Calculations on PtFe2Ba3O9 (P63mc) with PBEsol+U (remark: signs depend on the cell's orientation) yield a piezoelectric strain coefficient (d15) of 11.3 pC/N, a piezoelectric strain coefficient (d31) of 0.9 pC/N and a piezoelectric strain coefficient (d33) of 2.0 pC/N.
Calculations on Ga4MnZnSe8 (C2) with r2SCAN+rVV10 and PBEsol+U (remark: signs depend on the cell's orientation) yield a piezoelectric strain coefficient (d14) of 0.6 pC/N, a piezoelectric strain coefficient (d16) of 1.9 pC/N, a piezoelectric strain coefficient (d21) of 1.7 pC/N, a piezoelectric strain coefficient (d22) of 0.0 pC/N, a piezoelectric strain coefficient (d23) of -1.7 pC/N and a piezoelectric strain coefficient (d25) of -0.2 pC/N.
Calculations on TiMnO3 (R3c) with r2SCAN+U and HSE06 (remark: signs depend on the cell's orientation) yield a piezoelectric strain coefficient (d15) of 38.9 pC/N, a piezoelectric strain coefficient (d22) of 10.4 pC/N, a piezoelectric strain coefficient (d31) of -0.9 pC/N and a piezoelectric strain coefficient (d33) of 13.8 pC/N.
With r2SCAN+rVV10 and r2SCAN, we obtain for NbAg3Te4 (P-43m) (remark: signs depend on the cell's orientation) a piezoelectric strain coefficient (d14) of -13.0 pC/N.
With r2SCAN and HSE06, we obtain for ZnMnGa4S8 (C2) (remark: signs depend on the cell's orientation) a piezoelectric strain coefficient (d14) of 0.2 pC/N, a piezoelectric strain coefficient (d16) of 2.5 pC/N, a piezoelectric strain coefficient (d21) of 2.2 pC/N, a piezoelectric strain coefficient (d22) of 0.0 pC/N, a piezoelectric strain coefficient (d23) of -2.2 pC/N and a piezoelectric strain coefficient (d25) of -1.3 pC/N.
Calculations on MnNa2SiO4 (Pc) with r2SCAN+U and HSE06 (remark: signs depend on the cell's orientation) yield a piezoelectric strain coefficient (d11) of -13.1 pC/N, a piezoelectric strain coefficient (d12) of 2.4 pC/N, a piezoelectric strain coefficient (d13) of 9.4 pC/N, a piezoelectric strain coefficient (d15) of 0.3 pC/N, a piezoelectric strain coefficient (d24) of 0.0 pC/N and a piezoelectric strain coefficient (d26) of 12.7 pC/N.
With r²SCAN, we obtain for β-BaP2O6 (remark: signs depend on the cell's orientation) a piezoelectric strain coefficient (d14) of 1.6 pC/N, a piezoelectric strain coefficient (d25) of 3.7 pC/N and a piezoelectric strain coefficient (d36) of 0.5 pC/N.
Calculations on V2MgO6 (Amm2) with r²SCAN (remark: signs depend on the cell's orientation) yield a piezoelectric strain coefficient (d15) of 3.7 pC/N, a piezoelectric strain coefficient (d24) of -18.2 pC/N, a piezoelectric strain coefficient (d31) of 0.2 pC/N, a piezoelectric strain coefficient (d32) of -3.5 pC/N and a piezoelectric strain coefficient (d33) of 6.3 pC/N.
Calculations on SnZn2SiAs4 (I-42m) with r²SCAN (remark: signs depend on the cell's orientation) yield a piezoelectric strain coefficient (d14) of 1.9 pC/N and a piezoelectric strain coefficient (d36) of -0.7 pC/N.
With r²SCAN, we obtain for ZnSrOTe (P63mc) (remark: signs depend on the cell's orientation) a piezoelectric strain coefficient (d15) of 15.4 pC/N, a piezoelectric strain coefficient (d31) of 1.5 pC/N and a piezoelectric strain coefficient (d33) of -0.2 pC/N.
With r²SCAN, we obtain for SiPN3 (P21) (remark: signs depend on the cell's orientation) a piezoelectric strain coefficient (d14) of -0.9 pC/N, a piezoelectric strain coefficient (d16) of 0.5 pC/N, a piezoelectric strain coefficient (d21) of 0.2 pC/N, a piezoelectric strain coefficient (d22) of 0.0 pC/N, a piezoelectric strain coefficient (d23) of -1.1 pC/N and a piezoelectric strain coefficient (d25) of 0.1 pC/N.
Calculations on MnSiON (Pca21) with r2SCAN+U and HSE06 (remark: signs depend on the cell's orientation) yield a piezoelectric strain coefficient (d15) of -0.6 pC/N, a piezoelectric strain coefficient (d24) of 1.7 pC/N, a piezoelectric strain coefficient (d31) of -9.0 pC/N, a piezoelectric strain coefficient (d32) of -3.3 pC/N and a piezoelectric strain coefficient (d33) of 16.3 pC/N.
Calculations on RbZn2BO3Br2 (R32) with r²SCAN (remark: signs depend on the cell's orientation) yield a piezoelectric strain coefficient (d11) of 2.5 pC/N and a piezoelectric strain coefficient (d14) of -3.7 pC/N.
Calculations on ZnFeO5P (Cc) with r2SCAN+U and HSE06 (remark: signs depend on the cell's orientation) yield a piezoelectric strain coefficient (d31) of -1.2 pC/N, a piezoelectric strain coefficient (d32) of 4.8 pC/N, a piezoelectric strain coefficient (d33) of -13.4 pC/N and a piezoelectric strain coefficient (d35) of 15.2 pC/N.
Calculations on Aurivillius NbBi2O5F (Pca21) with r²SCAN (remark: signs depend on the cell's orientation) yield a piezoelectric strain coefficient (d15) of -147 pC/N, a piezoelectric strain coefficient (d24) of 12.2 pC/N, a piezoelectric strain coefficient (d31) of -27.1 pC/N, a piezoelectric strain coefficient (d32) of -2.8 pC/N and a piezoelectric strain coefficient (d33) of -35.9 pC/N.
With r²SCAN, we obtain for CaZn2TeO6 (R3) (remark: signs depend on the cell's orientation) a piezoelectric strain coefficient (d11) of -6.6 pC/N, a piezoelectric strain coefficient (d14) of -3.2 pC/N, a piezoelectric strain coefficient (d15) of 12.2 pC/N, a piezoelectric strain coefficient (d22) of -0.1 pC/N, a piezoelectric strain coefficient (d31) of 3.2 pC/N and a piezoelectric strain coefficient (d33) of 3.8 pC/N.
Calculations on sodalite-type Ga3Na4Ge3O12Cl with r²SCAN (remark: signs depend on the cell's orientation) yield a piezoelectric strain coefficient (d14) of 6.7 pC/N.